Within HSE06 + spin-orbit coupling, electrons in Sc2O2(SeO3) (P21/c) is found to have a (S²σ/τ)_max at T = 300 K of 5.9 ×10¹⁰ W/(m K² s), a (S²σ/τ)_max at T = 600 K of 11 ×10¹⁰ W/(m K² s) and a (S²σ/τ)_max at T = 900 K of 13 ×10¹⁰ W/(m K² s).
Holes in SiO2 (P21/c) was studied in HSE06 + spin-orbit coupling, where its (S²σ/τ)_max at T = 300 K equals 7.9 ×10¹⁰ W/(m K² s), its (S²σ/τ)_max at T = 600 K equals 18 ×10¹⁰ W/(m K² s) and its (S²σ/τ)_max at T = 900 K equals 21 ×10¹⁰ W/(m K² s).
Within r2SCAN + spin-orbit coupling, CB electrons in Mg<sub>5</sub>Ca<sub>2</sub>Si<sub>8</sub>O<sub>22</sub>F<sub>2</sub> (C2/m, monoclinic) is found to have a (S²σ/τ)_max at T = 300 K of 2.9 ×10¹⁰ W/(m K² s), a (S²σ/τ)_max at T = 600 K of 7.9 ×10¹⁰ W/(m K² s) and a (S²σ/τ)_max at T = 900 K of 15 ×10¹⁰ W/(m K² s).
Within r2SCAN + spin-orbit coupling, holes in ZnCu<sub>2</sub>SiTe<sub>2</sub>S<sub>2</sub> (C2, monoclinic) (remark: The undoped crystal's own electrons and holes change the coefficient by 10 μV/K or more up to 10¹⁸ per cm³ at 900 K, and the second set's often at heavier doping and lower temperature too. Those values hang on the gap, and on giving electrons and holes the same relaxation time. r2SCAN usually makes a gap too narrow. HSE06 gives these bands a gap of 1.66 eV) is found to have a maximum S²σ/τ at 300 K for abs(S) ≥ 100 μV/K of 17 ×10¹⁰ W/(m K² s).
Holes in ordered InAs<sub>0.75</sub>P<sub>0.25</sub> (P-43m, cubic) was studied in r2SCAN + spin-orbit coupling (remark: The undoped crystal's own electrons and holes change the coefficient by 10 μV/K or more up to 10¹⁸ per cm³ at 600 K and up to 10¹⁹ at 900 K, and the second set's often at heavier doping and lower temperature too. Those values, of which some even have their sign reversed, hang on the gap, and on giving electrons and holes the same relaxation time. r2SCAN usually makes a gap too narrow. HSE06 gives these bands a gap of 0.57 eV), where its maximum S²σ/τ at 300 K for abs(S) ≥ 100 μV/K equals 6.4 ×10¹⁰ W/(m K² s) and its maximum S²σ/τ at 600 K for abs(S) ≥ 100 μV/K equals 30 ×10¹⁰ W/(m K² s).
Within r2SCAN + spin-orbit coupling, CB electrons in cubic perovskite ZnAgF<sub>3</sub> is found to have a (S²σ/τ)_max at T = 300 K of 2.8 ×10¹⁰ W/(m K² s), a (S²σ/τ)_max at T = 600 K of 7.7 ×10¹⁰ W/(m K² s) and a (S²σ/τ)_max at T = 900 K of 14 ×10¹⁰ W/(m K² s).
Holes in NH<sub>4</sub>Ge<sub>3</sub>O<sub>8</sub>B (P-1, triclinic) was studied in r2SCAN + spin-orbit coupling (remark: The holes are so heavy that they may hop rather than move in bands, which the calculation assumes), where its (S²σ/τ)_max at T = 300 K equals 2.2 ×10¹⁰ W/(m K² s), its (S²σ/τ)_max at T = 600 K equals 1.6 ×10¹⁰ W/(m K² s) and its (S²σ/τ)_max at T = 900 K equals 1.4 ×10¹⁰ W/(m K² s).
CB electrons in Sn<sub>5</sub>Ir<sub>6</sub>B<sub>2</sub> (P-62m, hexagonal) was studied in r2SCAN + spin-orbit coupling (remark: The undoped crystal's own electrons and holes change the coefficient by 10 μV/K or more up to 10²¹ per cm³ at 300 K, up to 10²¹ at 600 K and up to 10²¹ at 900 K, and the second set's often at heavier doping and lower temperature too. Those values, of which some even have their sign reversed, hang on the overlap, and on giving electrons and holes the same relaxation time. r2SCAN can close a real gap. HSE06 gives these bands no gap), where its (S²σ/τ)_max at T = 300 K equals 0.33 ×10¹⁰ W/(m K² s) and its (S²σ/τ)_max at T = 600 K equals 0.0087 ×10¹⁰ W/(m K² s).
Within r2SCAN + spin-orbit coupling, CB electrons in ordered Hg<sub>0.5</sub>Zn<sub>0.5</sub>O (R-3m, rhombohedral) (remark: The undoped crystal's own electrons and holes change the coefficient by 10 μV/K or more up to 10¹⁸ per cm³ at 900 K, and the second set's often at heavier doping and lower temperature too. Those values hang on the gap, and on giving electrons and holes the same relaxation time. r2SCAN usually makes a gap too narrow. HSE06 gives these bands a gap of 2.28 eV) is found to have a maximum S²σ/τ at 300 K for abs(S) ≥ 100 μV/K of 2.8 ×10¹⁰ W/(m K² s) and a maximum S²σ/τ at 600 K for abs(S) ≥ 100 μV/K of 8.2 ×10¹⁰ W/(m K² s).
Holes in CdC<sub>5</sub>ONH<sub>5</sub>Cl<sub>2</sub> (C2/c, monoclinic) was studied in HSE06 + spin-orbit coupling, where its (S²σ/τ)_max at T = 300 K equals 9.5 ×10¹⁰ W/(m K² s), its (S²σ/τ)_max at T = 600 K equals 13 ×10¹⁰ W/(m K² s) and its (S²σ/τ)_max at T = 900 K equals 13 ×10¹⁰ W/(m K² s).
Holes in SnMgAg<sub>2</sub>Se<sub>4</sub> (I-42m, tetragonal) was studied in HSE06 + spin-orbit coupling, where its maximum S²σ/τ at 300 K for abs(S) ≥ 100 μV/K equals 8.7 ×10¹⁰ W/(m K² s).
Within r2SCAN + spin-orbit coupling, holes in CdHg<sub>2</sub>Te<sub>3</sub> (Cc, monoclinic) (remark: The undoped crystal's own electrons and holes change the coefficient by 10 μV/K or more up to 10¹⁹ per cm³ at 300 K, up to 10¹⁹ at 600 K and up to 10²⁰ at 900 K, and the second set's often at heavier doping and lower temperature too. Those values, of which some even have their sign reversed, hang on the gap, and on giving electrons and holes the same relaxation time. r2SCAN can close a real gap. HSE06 gives these bands a gap of 0.18 eV) is found to have a maximum S²σ/τ at 600 K for abs(S) ≥ 100 μV/K of 13 ×10¹⁰ W/(m K² s).